Simulation summary

[r²SCAN+rVV10] barium magnesium copper phosphide Ba₂Mg₂CuP₃ (P6₃/mmc): maximum acousto-optic figure of merit M2 for longitudinal waves = 6.63 10⁻¹⁵ s³/kg, maximum Brillouin figure of merit n⁷p²/(ρv) = 503 10⁻⁹ m² s/kg, pressure coefficient of the mean refractive index = 4.80 10⁻³ per GPa, stress-optical constant C_max = 12.92 per TPa